{"formula": "MgZnS2", "sg": "Pna21", "case": "temperature: 900, bands: hse06, carriers: holes, doping: 19", "xc": "perturbation theory (r²SCAN)", "electronic permittivity, as AMSET was given it": 4.5}